Simulation summary

Task: estimate the r²SCAN result for AlCu₂Hf₂ in P4/mbm.
Answer: E_form -0.31 eV/atom

Q: What does r²SCAN give for Pd₅Sc₆Tc in Cmmm?
A: The E_form is -0.82 eV/atom.